DFT (LDA) gives tetragonal SrMg5N2Sb2 (I4/mmm) a cell volume V (20 atoms) of 351.0 Å³.
DFT (LDA) gives HfReSi (P-62m) a unit-cell volume (Z = 3) of 137.2 Å³.
DFT (PBEsol) gives SrLi (Pm-3m) a unit-cell volume (2 atoms) of 73.23 Å³.
revPBE+D3 predicts that beta-GeTe has a volume of the conventional unit cell (Z = 4) of 203.4 Å³.